First-principles data

## CoAlB4 (Pbam)
r2SCAN results
cell volume V (24 atoms): 195.6 Å³
volume per atom: 8.150 Å³

## NaBeScTe3 (Cmcm)
r2SCAN+rVV10 results
volume of the conventional unit cell: 644.2 Å³
number of atoms in the cell: 24
volume per atom: 26.84 Å³

## Tl3SbS3 (R3m)
r2SCAN+rVV10 results
unit cell volume (hexagonal axes): 580.6 Å³
number of formula units Z: 3
volume per atom: 27.65 Å³

## MgSc5Mn3Ni3 (Imm2)
r2SCAN results
unit cell volume (Z = 2): 417.9 Å³

## ZnSb2Te (R3m)
optB88-vdW results
unit cell volume (hexagonal axes): 385.9 Å³
number of formula units Z: 3
volume per atom: 32.16 Å³

## U2Co2Sn (P4/mbm)
PBEsol results
unit-cell volume (Z = 2): 174.1 Å³

## HfSn3O8 (C222)
SevenNet-0+D3(BJ) (machine-learned potential) results
conventional cell volume: 336.4 Å³
number of atoms in the cell: 24

## AgHfPd2 (P4/mmm)
r2SCAN results
unit-cell volume (Z = 1): 67.47 Å³

## CoPd5 (P-62m)
LDA results
unit cell volume: 82.16 Å³
number of atoms in the cell: 6

## WMo3 (Cmmm)
PBE results
cell volume V: 127.2 Å³
number of formula units Z: 2
volume per atom: 15.90 Å³

## AgBi (P6_3/mmc)
PBEsol results
unit cell volume: 99.13 Å³
number of atoms in the cell: 4

## SrMgAg5 (I-4m2)
r2SCAN results
volume of the conventional unit cell: 289.5 Å³
number of formula units Z: 2

## SrCu2GeS4 (I-42m)
r2SCAN results
unit cell volume (Z = 2): 326.2 Å³

## TaNb3C4 (Pm-3m)
SevenNet-0 (machine-learned potential) results
unit cell volume: 91.07 Å³
number of formula units Z: 1

## Co4SiGe (Pmn2_1)
r2SCAN results
unit cell volume: 130.8 Å³
number of formula units Z: 2

## LaY2Cu3O6 (C2/m)
PBEsol results
cell volume V (Z = 2): 381.4 Å³